Simulation summary

Calculations on CuS4Y2 (space group P2_1/m) with r2SCAN meta-GGA yield a 450 nm reflectance of 26 %, a 550 nm reflectance of 24 %, a 633 nm reflectance of 25 % and a 650 nm reflectance of 27 %.